Computed values

compound, space group, functional, result
CsCl-type ErCd, -, r2SCAN, root-mean-square displacement of Er along one axis at 298 K 0.102 Å; root-mean-square displacement of Cd along one axis at 298 K 0.119 Å
KGaH4, Pnma, r2SCAN, root-mean-square displacement of K along one axis at 298 K 0.187 Å; root-mean-square displacement of Ga along one axis at 298 K 0.169 Å; root-mean-square displacement of H along one axis at 298 K 0.255 Å
olivine-type Ca₂SnS₄, -, r2SCAN+rVV10, root-mean-square displacement of Ca along one axis at 298 K 0.117 Å; root-mean-square displacement of Sn along one axis at 298 K 0.105 Å; root-mean-square displacement of S along one axis at 298 K 0.116 Å
UOs₂Si₂, "I4/mmm, tetragonal", r2SCAN, root-mean-square displacement of U along one axis at 298 K 0.066 Å; root-mean-square displacement of Os along one axis at 298 K 0.056 Å; root-mean-square displacement of Si along one axis at 298 K 0.063 Å